Simulation summary

Pd5ZnAl4 (space group P4/mmm, tetragonal) by DFT (r2SCAN) => worst-axis ρ0λ 9.89 ×10⁻¹⁶ Ω m²
CuCr2O6 (space group P-1, triclinic) by r²SCAN+U => distance to the convex hull 75 meV/atom, ρ_calc 3.99 g/cm3